DFT results

Within r²SCAN, Cd2ZnSeSTe (Imm2) is found to have a conventional cell volume (Z = 2) of 328.3 Å³ and a volume per atom of 27.36 Å³. Within r²SCAN, triclinic SrCaIrAuIn4 (#1) is found to have a conventional cell volume (16 atoms) of 383.3 Å³.